DFT results

compound	symmetry	functional	result
rhombohedral FeCoIr3	R3m	r2SCAN meta-GGA	distance to the convex hull 81 meV per atom; cohesive energy per atom 6.17 eV/atom; N(EF) 0.95 per eV per atom; band-structure Sommerfeld coefficient γ_band 11.25 mJ/(mol K²); crystallographic density Dx 17.27 g/cm³; formation enthalpy with spin-orbit coupling -0.025 eV/atom
orthorhombic Sr6Au2P	Pnnm	r2SCAN meta-GGA	distance to the convex hull 60 meV per atom; cohesive energy per atom 3.02 eV/atom; N(EF) 0.60 per eV per atom; band-structure Sommerfeld coefficient γ_band 12.78 mJ/(mol K²); crystallographic density Dx 4.24 g/cm³; formation enthalpy with spin-orbit coupling -0.690 eV/atom
hexagonal CrMnPt6	P-6m2	r2SCAN meta-GGA	distance to the convex hull 72 meV per atom; cohesive energy per atom 5.45 eV/atom; N(EF) 1.08 per eV per atom; band-structure Sommerfeld coefficient γ_band 20.40 mJ/(mol K²); crystallographic density Dx 17.69 g/cm³; formation enthalpy with spin-orbit coupling -0.337 eV/atom
tetragonal NiPd4CuGa2	P4/mmm	r2SCAN meta-GGA	distance to the convex hull 53 meV per atom; cohesive energy per atom 4.26 eV/atom; N(EF) 0.46 per eV per atom; band-structure Sommerfeld coefficient γ_band 8.64 mJ/(mol K²); crystallographic density Dx 10.5 g/cm³
filled skutterudite CeOs4As12	-	r2SCAN meta-GGA	distance to the convex hull 0.0 meV per atom; cohesive energy per atom 4.60 eV/atom; N(EF) 0.15 per eV per atom; band-structure Sommerfeld coefficient γ_band 5.9 mJ/(mol K²); crystallographic density Dx 9.54 g/cm³; formation enthalpy with spin-orbit coupling -0.426 eV/atom
tetragonal BaPdCuGa2	P4/nmm	r2SCAN meta-GGA	distance to the convex hull 71 meV per atom; cohesive energy per atom 3.61 eV/atom; N(EF) 0.47 per eV per atom; band-structure Sommerfeld coefficient γ_band 5.50 mJ/(mol K²); crystallographic density Dx 7.01 g/cm³
orthorhombic La2Zn5In	Cmcm	r2SCAN meta-GGA	distance to the convex hull 22 meV per atom; cohesive energy per atom 2.64 eV/atom; N(EF) 0.50 per eV per atom; band-structure Sommerfeld coefficient γ_band 9.44 mJ/(mol K²); crystallographic density Dx 6.88 g/cm³
Y3Mg2Ag	P4/mmm	r2SCAN meta-GGA	distance to the convex hull 6 meV per atom; cohesive energy per atom 3.29 eV/atom; N(EF) 0.79 per eV per atom; band-structure Sommerfeld coefficient γ_band 11.10 mJ/(mol K²); crystallographic density Dx 4.45 g/cm³
orthorhombic Cm4NiRh3	Pmm2	r2SCAN meta-GGA	distance to the convex hull 8 meV per atom; cohesive energy per atom 5.17 eV/atom; N(EF) 0.43 per eV per atom; band-structure Sommerfeld coefficient γ_band 1.21 ×10⁻⁴ k_B/K per atom; crystallographic density Dx 13.19 g/cm³; M_tot 0.00 μB per formula unit
monoclinic ZrTi2Ni3PdAs4	Pm	r2SCAN meta-GGA	distance to the convex hull 49 meV per atom; cohesive energy per atom 4.82 eV/atom; N(EF) 0.19 per eV per atom; band-structure Sommerfeld coefficient γ_band 5.0 mJ/(mol K²); crystallographic density Dx 7.40 g/cm³
Sr3CaIr2O9	P21/c	r2SCAN meta-GGA	distance to the convex hull 6 meV per atom; cohesive energy per atom 5.34 eV/atom; N(EF) 0.18 per eV per atom; band-structure Sommerfeld coefficient γ_band 6.6 mJ/(mol K²); crystallographic density Dx 6.98 g/cm³; formation enthalpy with spin-orbit coupling -2.203 eV/atom
orthorhombic La3Fe2Ge7	Cmmm	r2SCAN meta-GGA	distance to the convex hull 62 meV per atom; cohesive energy per atom 4.55 eV/atom; N(EF) 0.50 per eV per atom; band-structure Sommerfeld coefficient γ_band 14.2 mJ/(mol K²); crystallographic density Dx 6.94 g/cm³
tetragonal La2Ni4ZnP3	P-4m2	r2SCAN meta-GGA	distance to the convex hull 58 meV per atom; cohesive energy per atom 4.75 eV/atom; N(EF) 0.56 per eV per atom; band-structure Sommerfeld coefficient γ_band 13.1 mJ/(mol K²); crystallographic density Dx 7.16 g/cm³
rhombohedral Y3In3TiSe8	R-3m	r²SCAN+rVV10	distance to the convex hull 70 meV per atom; cohesive energy per atom 4.60 eV/atom; N(EF) 0.07 per eV per atom; band-structure Sommerfeld coefficient γ_band 2.6 mJ/(mol K²); crystallographic density Dx 5.11 g/cm³
trigonal K3AgCd2Cl9	P-3m1	r²SCAN+rVV10	distance to the convex hull 75 meV per atom; cohesive energy per atom 2.94 eV/atom; N(EF) 0.14 per eV per atom; band-structure Sommerfeld coefficient γ_band 5.0 mJ/(mol K²); crystallographic density Dx 3.17 g/cm³
orthorhombic Ca2Pt6AsP	Pmmn	r2SCAN meta-GGA	distance to the convex hull 58 meV per atom; cohesive energy per atom 5.29 eV/atom; N(EF) 0.34 per eV per atom; band-structure Sommerfeld coefficient γ_band 7.9 mJ/(mol K²); crystallographic density Dx 11.83 g/cm³; formation enthalpy with spin-orbit coupling -0.794 eV/atom
orthorhombic Y3Mg2Ni2	Cmmm	r2SCAN meta-GGA	distance to the convex hull 1 meV per atom; cohesive energy per atom 3.85 eV/atom; N(EF) 0.61 per eV per atom; band-structure Sommerfeld coefficient γ_band 10.01 mJ/(mol K²); crystallographic density Dx 4.49 g/cm³
La11Rh4In9	Cmmm	r2SCAN meta-GGA	distance to the convex hull 0.0 meV per atom; cohesive energy per atom 4.36 eV/atom; N(EF) 0.70 per eV per atom; band-structure Sommerfeld coefficient γ_band 39.8 mJ/(mol K²); crystallographic density Dx 7.39 g/cm³
monoclinic Ba2ZnSi	P21/m	r2SCAN meta-GGA	distance to the convex hull 60 meV per atom; cohesive energy per atom 2.90 eV/atom; N(EF) 0.30 per eV per atom; band-structure Sommerfeld coefficient γ_band 2.88 mJ/(mol K²); crystallographic density Dx 4.47 g/cm³
orthorhombic VCr2	Cmcm	r2SCAN meta-GGA	distance to the convex hull 27 meV per atom; cohesive energy per atom 3.85 eV/atom; N(EF) 0.68 per eV per atom; band-structure Sommerfeld coefficient γ_band 4.83 mJ/(mol K²); crystallographic density Dx 6.70 g/cm³
Ba2LuCmO6	Fm-3m	r2SCAN meta-GGA	distance to the convex hull 10 meV per atom; cohesive energy per atom 6.01 eV/atom; N(EF) 0.31 per eV per atom; band-structure Sommerfeld coefficient γ_band 0.88 ×10⁻⁴ k_B/K per atom; crystallographic density Dx 8.20 g/cm³; M_tot 5 μB per formula unit
monoclinic Sc5Mg	Cm	r2SCAN meta-GGA	distance to the convex hull 29 meV per atom; cohesive energy per atom 3.63 eV/atom; N(EF) 0.96 per eV per atom; band-structure Sommerfeld coefficient γ_band 13.56 mJ/(mol K²); crystallographic density Dx 2.81 g/cm³
monoclinic La3Mg3Ni2	C2/m	r2SCAN meta-GGA	distance to the convex hull 22 meV per atom; cohesive energy per atom 3.47 eV/atom; N(EF) 0.72 per eV per atom; band-structure Sommerfeld coefficient γ_band 13.52 mJ/(mol K²); crystallographic density Dx 4.99 g/cm³
Sc5Hf5Ge6	Amm2	r2SCAN meta-GGA	distance to the convex hull 23 meV per atom; cohesive energy per atom 5.51 eV/atom; N(EF) 0.39 per eV per atom; band-structure Sommerfeld coefficient γ_band 14.7 mJ/(mol K²); crystallographic density Dx 8.40 g/cm³; formation enthalpy with spin-orbit coupling -0.808 eV/atom